DFT results

Q: What does HSE give for a Ru-on-In substitution in melt-quenched amorphous indium-gallium-zinc-oxygen (14.3 at.% In, 14.3 at.% Ga, 14.3 at.% Zn and 57.1 at.% O) (remark: this method missed its lab check; a learned potential made the glass; only 3 of 6 sites gave a value; often inside a band)?
A: The 1σ site-to-site variation in the vertical trap level above E_V, charge state change +1 to 0 is 0.03 eV.

Q: What does HSE give for an aluminum atom occupying a titanium site (Al_Ti) in amorphous Sr20Ti20O60 (at.%) (remark: this method missed its lab check; a learned potential made the glass)?
A: The 1σ site-to-site variation in the vertical trap level above E_V, charge state change 0 to -1 is 0.35 eV.

Q: What does HSE give for chlorine at an interstitial site (Cl_i) in amorphous Zn20Sn20O60 (at.%) (remark: this method missed its lab check; a learned potential made the glass; only 2 of 6 sites gave a value)?
A: The 1σ site-to-site variation in the vertical trap level above E_V, charge state change 0 to +1 is 0.21 eV and the 1σ site-to-site variation in the vertical trap level above E_V, charge state change -1 to 0 is 0.10 eV.